Computed values

According to r²SCAN, Mn2Pt8Zn (C2/m) has a distance between the nearest manganese and platinum atoms of 2.69 Å, a distance between the nearest platinum and zinc atoms of 2.71 Å and a d_NN(Pt–Pt) of 2.73 Å.

At the r²SCAN level, orthorhombic LiAgMgF4 (Imma) shows a distance between the nearest lithium and fluorine atoms of 1.98 Å, a distance between the nearest magnesium and fluorine atoms of 1.98 Å and a distance between the nearest silver and fluorine atoms of 2.25 Å.

According to r²SCAN, orthorhombic WFeB2 (Amm2) has a d_NN(B–B) of 1.83 Å, a distance between the nearest iron and boron atoms of 2.23 Å and a distance between the nearest tungsten and boron atoms of 2.27 Å.

According to r2SCAN+rVV10, monoclinic Rb2BaHgCl6 (P2_1/c) has a distance between the nearest mercury and chlorine atoms of 2.65 Å, a distance between the nearest barium and chlorine atoms of 3.01 Å and a distance between the nearest rubidium and chlorine atoms of 3.25 Å.

According to r2SCAN+U, trigonal NaCaCeCl6 (P-31c) has a distance between the nearest calcium and chlorine atoms of 2.74 Å, a distance between the nearest cerium and chlorine atoms of 2.77 Å and a distance between the nearest sodium and chlorine atoms of 2.89 Å.

At the r²SCAN level, Sr2CaZn (P4/mmm) shows a distance between the nearest strontium and zinc atoms of 3.36 Å and a d_NN(Ca–Ca) of 3.95 Å.

According to r²SCAN, trigonal Ni2Ga (P-3m1) has a distance between the nearest nickel and gallium atoms of 2.35 Å and a d_NN(Ni–Ni) of 2.48 Å.

According to r2SCAN+U, trigonal BaMnWO6 (P312) has a distance between the nearest manganese and oxygen atoms of 1.90 Å, a distance between the nearest tungsten and oxygen atoms of 1.92 Å and a distance between the nearest barium and oxygen atoms of 2.69 Å.

At the r²SCAN level, NaFeAs (P4/nmm) shows a distance between the nearest iron and arsenic atoms of 2.47 Å and a distance between the nearest sodium and arsenic atoms of 3.03 Å.

At the r2SCAN+rVV10 level, rhombohedral CsRb2YI6 (R3) shows a distance between the nearest yttrium and iodine atoms of 3.04 Å, a distance between the nearest rubidium and iodine atoms of 3.58 Å and a distance between the nearest cesium and iodine atoms of 3.66 Å.

According to r²SCAN, triclinic Au5In2Sb2 (P-1) has a d_NN(Au–Au) of 2.73 Å, a distance between the nearest gold and antimony atoms of 2.74 Å and a distance between the nearest gold and indium atoms of 2.81 Å.

At the r²SCAN level, tetragonal FePd6Pt2 (P4_2/mnm) shows a distance between the nearest iron and platinum atoms of 2.70 Å, a distance between the nearest palladium and platinum atoms of 2.70 Å and a distance between the nearest iron and palladium atoms of 2.73 Å.

According to r2SCAN+U+rVV10, monoclinic NaTi2I6 (C2) has a distance between the nearest titanium and iodine atoms of 2.82 Å and a distance between the nearest sodium and iodine atoms of 3.15 Å.

At the r²SCAN level, monoclinic Ra2Mg3H10 (C2/m) shows a distance between the nearest magnesium and hydrogen atoms of 1.89 Å and a distance between the nearest radium and hydrogen atoms of 2.71 Å.

According to r2SCAN+U, rhombohedral CaCu3Mn3RuO12 (R-3) has a distance between the nearest manganese and oxygen atoms of 1.92 Å, a distance between the nearest copper and oxygen atoms of 1.93 Å, a distance between the nearest ruthenium and oxygen atoms of 1.95 Å and a distance between the nearest calcium and oxygen atoms of 2.57 Å.

According to r²SCAN, Ti4MnPd3 (P4/mmm) has a distance between the nearest titanium and manganese atoms of 2.53 Å and a distance between the nearest titanium and palladium atoms of 2.73 Å.

At the r²SCAN level, rhombohedral LaMgPt2 (R-3m) shows a distance between the nearest magnesium and platinum atoms of 2.68 Å and a distance between the nearest lanthanum and platinum atoms of 3.14 Å.

At the r2SCAN+U level, InVF4 (C2/c) shows a distance between the nearest vanadium and fluorine atoms of 1.90 Å and a distance between the nearest indium and fluorine atoms of 2.47 Å.

At the r²SCAN level, AgCu3S2 (Ibam) shows a distance between the nearest copper and sulfur atoms of 2.13 Å and a distance between the nearest silver and sulfur atoms of 2.65 Å.

According to r2SCAN+rVV10, triclinic C14H8N2O8 (P-1) has a distance between the nearest hydrogen and oxygen atoms of 1.01 Å, a distance between the nearest carbon and hydrogen atoms of 1.09 Å, a distance between the nearest carbon and oxygen atoms of 1.21 Å, a d_NN(C–C) of 1.39 Å and a distance between the nearest carbon and nitrogen atoms of 1.39 Å.

At the r²SCAN level, trigonal NbVCAs (P-3m1) shows a distance between the nearest vanadium and carbon atoms of 2.11 Å, a distance between the nearest niobium and carbon atoms of 2.20 Å and a distance between the nearest vanadium and arsenic atoms of 2.54 Å.

According to r²SCAN, rhombohedral Ba3Sc4O9 (R-3) has a distance between the nearest scandium and oxygen atoms of 2.07 Å and a distance between the nearest barium and oxygen atoms of 2.68 Å.

At the r²SCAN level, rhombohedral NiCo2PdTe6 (R3) shows a distance between the nearest cobalt and tellurium atoms of 2.56 Å, a distance between the nearest nickel and tellurium atoms of 2.57 Å and a distance between the nearest palladium and tellurium atoms of 2.68 Å.

At the r²SCAN level, monoclinic Na2CeTiS4 (P2/m) shows a distance between the nearest titanium and sulfur atoms of 2.57 Å, a distance between the nearest cerium and sulfur atoms of 2.80 Å and a distance between the nearest sodium and sulfur atoms of 2.81 Å.

At the r²SCAN level, orthorhombic La8RhAl2 (Immm) shows a distance between the nearest lanthanum and rhodium atoms of 2.85 Å, a d_NN(La–La) of 3.27 Å and a distance between the nearest lanthanum and aluminum atoms of 3.37 Å.

According to r²SCAN, SrZrO3 (C2/m) has a distance between the nearest zirconium and oxygen atoms of 2.01 Å and a distance between the nearest strontium and oxygen atoms of 2.41 Å.

At the r²SCAN level, Ta2GeC (P63/mmc) shows a distance between the nearest tantalum and carbon atoms of 2.21 Å and a distance between the nearest tantalum and germanium atoms of 2.69 Å.

At the r²SCAN level, orthorhombic ordered Ba0.5Ca0.5Au5 (Pmmm) shows a d_NN(Au–Au) of 2.78 Å, a distance between the nearest calcium and gold atoms of 3.11 Å and a distance between the nearest barium and gold atoms of 3.35 Å.

According to r2SCAN+rVV10, monoclinic RbHg3Br7 (C2/m) has a distance between the nearest mercury and bromine atoms of 2.47 Å and a distance between the nearest rubidium and bromine atoms of 3.33 Å.

At the r²SCAN level, monoclinic AgFe2S3 (P2_1/c) shows a distance between the nearest iron and sulfur atoms of 2.23 Å and a distance between the nearest silver and sulfur atoms of 2.50 Å.

According to r²SCAN, Fe14CoGe (Cmmm) has a d_NN(Fe–Fe) of 2.45 Å, a distance between the nearest iron and cobalt atoms of 2.47 Å and a distance between the nearest iron and germanium atoms of 2.48 Å.

At the r2SCAN+rVV10 level, orthorhombic cesium selenocyanate (CsSeCN) (Pnma) shows a distance between the nearest carbon and nitrogen atoms of 1.18 Å, a distance between the nearest carbon and selenium atoms of 1.79 Å and a distance between the nearest cesium and nitrogen atoms of 3.16 Å.